Computed values

With r2SCAN+D3(BJ), we obtain for cubic Ca<sub>2</sub>AlTaO<sub>6</sub> [Fm-3m] a unit cell volume (Z = 4) of 447.0 Å³ and a volume per atom of 11.17 Å³.
With DFT-LDA, we obtain for orthorhombic GeSn<sub>4</sub>C [Imm2] a cell volume (12 atoms) of 301.4 Å³ and a volume per atom of 25.11 Å³.
With r2SCAN meta-GGA, we obtain for cubic KCaCoH<sub>6</sub> [F-43m] a volume of the unit cell of 390.5 Å³ and a number of formula units Z of 4.
Calculations on trigonal Hf<sub>2</sub>CoCuGe<sub>2</sub> [P3m1] with DFT-LDA yield a cell volume (6 atoms) of 89.79 Å³.